Within r²SCAN, MnCoAs [F-43m] is found to have a ρ_calc of 7.38 g/cm3, an energy above the convex hull of competing phases of 83 meV/atom, a cohesive energy E_c of 3.86 eV/atom and a density of states at the Fermi level of 0.58 per eV per atom.

LaCe2I2Br5 [I4/mmm] was studied in r²SCAN+U, where its ρ_calc equals 5.29 g/cm3, its energy above the convex hull of competing phases equals 25 meV/atom and its density of states at the Fermi level equals 0.70 per eV per atom.

LaAcO2Te [P4/mmm, no. 123] was studied in r²SCAN, where its ρ_calc equals 7.40 g/cm3, its energy above the convex hull of competing phases equals 5 meV/atom and its cohesive energy E_c equals 6.37 eV/atom.

Within r²SCAN+rVV10, TlTaN2 (thallium tantalum nitride) [I-42d, no. 122] is found to have a ρ_calc of 9.23 g/cm3, an energy above the convex hull of competing phases of 203 meV/atom and a cohesive energy E_c of 5.75 eV/atom.

Pd9B [R-3] was studied in r²SCAN, where its ρ_calc equals 11.24 g/cm3, its energy above the convex hull of competing phases equals 12 meV/atom, its cohesive energy E_c equals 4.44 eV/atom and its density of states at the Fermi level equals 1.16 per eV per atom.

LaZnSb (lanthanum zinc antimonide) [P4/nmm, no. 129] was studied in r²SCAN, where its ρ_calc equals 6.89 g/cm3, its energy above the convex hull of competing phases equals 351 meV/atom, its cohesive energy E_c equals 3.34 eV/atom and its density of states at the Fermi level equals 0.52 per eV per atom.

Co2O3 [Immm] (no spin) was studied in r²SCAN+U, where its ρ_calc equals 6.12 g/cm3. In the lab, Co2O3 (phase not stated) shows a density of 5.18 g/cm³ (given as specific gravity).

Within r²SCAN+U, RaBaFe4O8 (radium barium iron oxide) [P312, no. 149] is found to have a ρ_calc of 5.11 g/cm3 and an energy above the convex hull of competing phases of 5 meV/atom.

Within r²SCAN, RbCdSb (rubidium cadmium antimonide) [P6_3/mmc, no. 194] is found to have a ρ_calc of 4.72 g/cm3 and a cohesive energy E_c of 1.97 eV/atom.

KMn2F6 (potassium manganese fluoride) [Cm, no. 8] was studied in r²SCAN+U, where its ρ_calc equals 2.91 g/cm3.

Zr3N2Se2Br2 [C2/m, no. 12] was studied in r²SCAN+rVV10, where its ρ_calc equals 4.77 g/cm3, its energy above the convex hull of competing phases equals 269 meV/atom and its cohesive energy E_c equals 5.54 eV/atom.

Tl4InTe3 (thallium indium telluride) [P1, no. 1] was studied in PBEsol, where its ρ_calc equals 9.00 g/cm3 and its density of states at the Fermi level equals 0.12 per eV per atom.